film of Na(110) [Im-3m] on YRh2(110) [Fd-3m]; r2SCAN+rVV10; interfacial work of separation: 1.51 J m-2; minimum distance across the interface d_min: 2.87 Å; contact potential difference Φ(Na) − Φ(YRh2): -1.34 eV